DFT results

Formula  Symmetry  System  lab value  Theory  Remark  Theoretical band gap [eV]
CsBaNpO4  I4mm  -  -  HSE06  -  2.78
barium neodymium scandium oxide (BaNd2Sc2O7)  P4_2/mnm  -  -  r2SCAN  4f levels left out  4.10
GaSm4SbS9  Aea2  with r2SCAN cell and atomic positions  band gap 2.23 eV (orthorhombic)  an optimally tuned hybrid  4f levels left out  3.43
Sc4Pt2AgZn  R-3m  (11-20) surface, 4.7 Å film  -  HISS  -  0.00
indium arsenate (InAsO4)  I-4  fixed InPO4 cell  -  HSE06  -  4.77
Al2Mg2Po5  C2  -  -  HSE06  -  1.54
tin platinum sulfide (SnPt3S8)  C2/m  biaxial ε_∥ = +2.4%, (100) plane  -  TM  -  0.60
Sr3Ni4Al2  C2/m  -  -  r2SCAN  -  0.00